Calculated properties

| crystal | space group | functional | calculated minimum direct energy gap [eV] | calculated band gap with SOC [eV] |
|---|---|---|---|---|
| monoclinic C4H8CdO6 | P21/c, monoclinic | DFT-HSE06 | 6.33 | 6.33 |